* CoNi4Cu2 (space group C2/m): EAM (force field) transverse sound velocity vt of the polycrystalline aggregate 2.937 km/s, θD from elastic constants 436.6 K
* Mg4SiGeO8 (space group F-43m): rigid-ion Morse (force field) transverse sound velocity vt of the polycrystalline aggregate 4.816 km/s, θD from elastic constants 740.6 K